| crystal | symmetry | system | functional | E(compound) − E(competing-phase mixture) in BEEF-vdW [meV atom⁻¹] |
|---|---|---|---|---|
| As3Cr3Sc | R3m | compare: mixture | BEEF-vdW against the same mixture relaxed again | 164 |